DFT results

With r2SCAN+rVV10, we obtain for GaSiS3 [P-31m] (at 600 K) a median phonon MFP for thermal transport of 26 nm, a thermal-conductivity-weighted median phonon group velocity of 3.1 km/s and a median phonon lifetime (heat-carrying modes) of 5.9 ps.
With DFT-r2SCAN, we obtain for triclinic V<sub>9</sub>S<sub>8</sub> [P1, #1] (600 K) a median phonon MFP for thermal transport of 28 nm, a thermal-conductivity-weighted median phonon group velocity of 3.3 km/s and a median phonon lifetime (heat-carrying modes) of 7.7 ps.
Calculations on orthorhombic SrVO<sub>3</sub>Cl [Pnma, #62] (600 K) with DFT-r2SCAN yield a median phonon MFP for thermal transport of 1.4 nm, a thermal-conductivity-weighted median phonon group velocity of 2.9 km/s and a median phonon lifetime (heat-carrying modes) of 0.55 ps.
With r2SCAN+U, we obtain for rhombohedral ferrous sulfite (FeSO<sub>3</sub>) [R-3, #148] (600 K) a median phonon MFP for thermal transport of 9.0 nm, a thermal-conductivity-weighted median phonon group velocity of 2.9 km/s and a median phonon lifetime (heat-carrying modes) of 2.5 ps.
Calculations on tetragonal MnGaNbO<sub>6</sub> [P4<sub>2</sub>nm, #102] (300 K) with r2SCAN+U yield a median phonon MFP for thermal transport of 33 nm, a thermal-conductivity-weighted median phonon group velocity of 4.0 km/s and a median phonon lifetime (heat-carrying modes) of 7.0 ps.
Calculations on orthorhombic LaGaOS<sub>2</sub> [Pca2<sub>1</sub>, #29] (600 K) with DFT-r2SCAN yield a median phonon MFP for thermal transport of 19 nm, a thermal-conductivity-weighted median phonon group velocity of 2.4 km/s and a median phonon lifetime (heat-carrying modes) of 7.5 ps.
With DFT-r2SCAN, we obtain for Ga4CO4 [Cmc21] (at 600 K) a median phonon MFP for thermal transport of 81 nm, a thermal-conductivity-weighted median phonon group velocity of 3.1 km/s and a median phonon lifetime (heat-carrying modes) of 20 ps.
Calculations on orthorhombic Gd<sub>2</sub>TiO<sub>5</sub> (300 K) with DFT-r2SCAN yield a median phonon MFP for thermal transport of 73 nm, a thermal-conductivity-weighted median phonon group velocity of 2.9 km/s and a median phonon lifetime (heat-carrying modes) of 23 ps.
Calculations on monoclinic CaLaFeTiO<sub>6</sub> [Pc, #7] (600 K) with r2SCAN+U yield a median phonon MFP for thermal transport of 14 nm, a thermal-conductivity-weighted median phonon group velocity of 3.4 km/s and a median phonon lifetime (heat-carrying modes) of 3.9 ps.
Calculations on Cd2Sn2Sb3As [C2] (at 600 K) with r2SCAN+rVV10 yield a median phonon MFP for thermal transport of 61 nm, a thermal-conductivity-weighted median phonon group velocity of 1.9 km/s and a median phonon lifetime (heat-carrying modes) of 33 ps.
Calculations on MnTi2GeO6 [R3] (at 300 K) with r2SCAN+U yield a median phonon MFP for thermal transport of 6.2 nm, a thermal-conductivity-weighted median phonon group velocity of 2.9 km/s and a median phonon lifetime (heat-carrying modes) of 1.7 ps.
With DFT-r2SCAN, we obtain for YF3 [P63/m] (at 600 K) a median phonon MFP for thermal transport of 9.3 nm, a thermal-conductivity-weighted median phonon group velocity of 3.0 km/s and a median phonon lifetime (heat-carrying modes) of 2.9 ps.